Computed values

crystal  symmetry  functional  result
hexagonal ScWIr₂B₂  No. 189  DFT (r2SCAN)  unit cell volume (Z = 3) 221.2 Å³
trigonal Ga₃Al₅N₇P  No. 156  DFT (r2SCAN)  unit cell volume 188.0 Å³; number of atoms in the cell 16
cubic SrPb  No. 221  DFT-LDA  unit cell volume (Z = 1) 63.84 Å³
wurtzite GaN  -  PET-OMAD-S+D3(BJ) (machine-learned potential)  unit cell volume 44.74 Å³; number of atoms in the cell 4; volume per atom 11.19 Å³
monoclinic SnPb₄S₂Te₃  No. 8  SevenNet-0 (machine-learned potential)  unit cell volume (Z = 2) 633.0 Å³; volume per atom 31.65 Å³
orthorhombic Hf₄SiC₂  No. 63  DFT (r2SCAN)  unit cell volume 431.8 Å³; number of formula units Z 4
MgTi5  P-6m2  DFT (PBEsol)  unit cell volume (6 atoms) 104.8 Å³
tetragonal W₃ReO₁₂  No. 107  WC  unit cell volume 437.6 Å³; number of formula units Z 2; volume per atom 13.67 Å³
zinc blende AlP  No. 216  PET-MAD-S 1.6+D3(BJ) (machine-learned potential)  unit cell volume 161.9 Å³; number of formula units Z 4
rhombohedral ordered Mg₀.₅Zn₀.₅Te  No. 160  PET-OMat-S (machine-learned potential)  unit cell volume (hexagonal axes) 384.5 Å³; number of atoms in the cell 12
Mn2NiSi  P4/mmm  DFT (PBEsol)  unit cell volume (4 atoms) 43.88 Å³; volume per atom 10.97 Å³
tetragonal Sr₂Ca₃Bi₂O₂  No. 115  DFT (r2SCAN)  unit cell volume 236.4 Å³; number of atoms in the cell 9; volume per atom 26.27 Å³
NaK2Cl3  I4/mmm  DFT-LDA  unit cell volume (12 atoms) 309.2 Å³; volume per atom 25.77 Å³
tetragonal Na₃WO₄Cl  No. 129  SCAN  unit cell volume (Z = 2) 290.2 Å³
cubic Sr₈ON₄  No. 216  r²SCAN+rVV10  unit cell volume (Z = 4) 1295 Å³
chalcopyrite MnGeAs₂  -  r²SCAN+rVV10  unit cell volume 370.4 Å³; number of formula units Z 4; volume per atom 23.15 Å³
orthorhombic CClN  No. 59  DFT-LDA  unit cell volume 105.0 Å³; number of formula units Z 2; volume per atom 17.50 Å³
Rh2O3  Ia-3  hybrid DFT (HSE06)  unit cell volume 857.6 Å³; number of formula units Z 16
Mn(CO3)2  P21/c  r²SCAN+U  unit cell volume 180.9 Å³; number of atoms in the cell 18
2H-NbTe₂  -  rVV10  unit cell volume 166.2 Å³; number of formula units Z 2
tetragonal Cs₅AuO₂Te  No. 123  hybrid DFT (HSE06)  unit cell volume (Z = 1) 354.7 Å³
orthorhombic MoGaGe  No. 43  DFT (r2SCAN)  unit cell volume 361.2 Å³; number of atoms in the cell 24
tetragonal Be₂SSe  No. 115  DFT-LDA  unit cell volume 60.18 Å³; number of formula units Z 1
rhombohedral SrCa₃Zr₁₆C₁₂N₈  No. 166  DFT (r2SCAN)  unit cell volume (hexagonal axes, 120 atoms) 1595 Å³